Ag2HgSF2 (Cmcm, orthorhombic) by DFT-r2SCAN → hull distance 38 meV per atom, E_coh 2.69 eV/atom, mass per unit volume 7.08 g/cm^3, energy of formation including the spin-orbit interaction -0.865 eV/atom
PbTm2S4 (Pnma) by DFT-r2SCAN (remark: 4f levels left out) → hull distance 0.0 meV per atom, mass per unit volume 6.71 g/cm^3, energy of formation including the spin-orbit interaction -1.880 eV/atom
C12H12Cu2N2O10 (P-1, triclinic) by r2SCAN+rVV10 → hull distance 154 meV per atom, E_coh 4.99 eV/atom, mass per unit volume 2.35 g/cm^3
RaHf(AsO4)2 (C2/m, monoclinic) by DFT-r2SCAN → hull distance 0.0 meV per atom, E_coh 5.43 eV/atom, mass per unit volume 5.74 g/cm^3, energy of formation including the spin-orbit interaction -2.400 eV/atom
NaV3O6(SO4)2 (R32, rhombohedral) by DFT-r2SCAN → hull distance 43 meV per atom, E_coh 5.04 eV/atom, mass per unit volume 3.14 g/cm^3
CoPa2SnO8 (Cmmm, orthorhombic) by r2SCAN+U → hull distance 66 meV per atom, mass per unit volume 7.84 g/cm^3, energy of formation including the spin-orbit interaction -2.954 eV/atom
BaThV2O8 (P-3m1, trigonal) by DFT-r2SCAN → hull distance 56 meV per atom, E_coh 6.49 eV/atom, mass per unit volume 4.51 g/cm^3, energy of formation including the spin-orbit interaction -3.152 eV/atom
Mg2VPt3Sb3 (Cc, monoclinic) by DFT-r2SCAN → hull distance 5 meV per atom, E_coh 4.34 eV/atom, mass per unit volume 9.65 g/cm^3, energy of formation including the spin-orbit interaction -0.684 eV/atom
TeBrO3F5 (P2_1/c, monoclinic) by r2SCAN+rVV10 → hull distance 131 meV per atom, E_coh 2.95 eV/atom, mass per unit volume 4.01 g/cm^3, energy of formation including the spin-orbit interaction -1.243 eV/atom
CdMoF6 (R-3) by r2SCAN+U → hull distance 0.0 meV per atom, mass per unit volume 4.53 g/cm^3
Rb2TeO3 (rubidium tellurite) (P-3, trigonal) by DFT-r2SCAN → hull distance 0.0 meV per atom, E_coh 3.66 eV/atom, mass per unit volume 4.18 g/cm^3, energy of formation including the spin-orbit interaction -1.604 eV/atom
BiMg30VO32 (P4/mmm, tetragonal) by r2SCAN+U → hull distance 117 meV per atom, mass per unit volume 4.01 g/cm^3, energy of formation including the spin-orbit interaction -2.860 eV/atom
TlYGeSe3 (P2_1/m, monoclinic) by r2SCAN+rVV10 → hull distance 36 meV per atom, E_coh 4.26 eV/atom, mass per unit volume 5.80 g/cm^3, energy of formation including the spin-orbit interaction -1.090 eV/atom
K3OCl (Pnma, orthorhombic) by r2SCAN+rVV10 → hull distance 23 meV per atom, E_coh 3.01 eV/atom, mass per unit volume 2.14 g/cm^3
Na3LaNd2S6 (C2/m) by r2SCAN+rVV10 (remark: 4f levels left out) → hull distance 1 meV per atom, mass per unit volume 3.90 g/cm^3
MoF5 (molybdenum pentafluoride) (C2/m, monoclinic) by r2SCAN+U+rVV10 → hull distance 0.0 meV per atom, mass per unit volume 3.96 g/cm^3; vs measured: density 3.5 g/cm³
CsAlP2Se4S3 (C2, monoclinic) by r2SCAN+rVV10 → hull distance 5 meV per atom, E_coh 3.53 eV/atom, mass per unit volume 3.56 g/cm^3
C11H10BrN3O (P-1, triclinic) by r2SCAN+rVV10 → hull distance 306 meV per atom, E_coh 4.92 eV/atom, mass per unit volume 1.78 g/cm^3
Ba8Hf3Sb4O24 (I4/mmm) by DFT-r2SCAN → hull distance 0.0 meV per atom, E_coh 5.79 eV/atom, mass per unit volume 7.34 g/cm^3, energy of formation including the spin-orbit interaction -2.866 eV/atom
C11H11Br2NO5 (P-1, triclinic) by r2SCAN+rVV10 → hull distance 393 meV per atom, E_coh 4.64 eV/atom, mass per unit volume 2.05 g/cm^3
TeSO5 (P-1) by r2SCAN+rVV10 → hull distance 0.0 meV per atom, E_coh 4.10 eV/atom, mass per unit volume 4.26 g/cm^3, energy of formation including the spin-orbit interaction -1.254 eV/atom
Cs2NaNdF6 (Fm-3m, cubic) by DFT-r2SCAN (remark: 4f levels left out) → hull distance 15 meV per atom, mass per unit volume 4.69 g/cm^3
NaLi2MnBr6 (P1, triclinic) by r2SCAN+U+rVV10 → hull distance 64 meV per atom, mass per unit volume 3.83 g/cm^3
NbOF3 (niobium oxytrifluoride) (Immm, orthorhombic) by r2SCAN+rVV10 → hull distance 96 meV per atom, E_coh 5.65 eV/atom, mass per unit volume 4.37 g/cm^3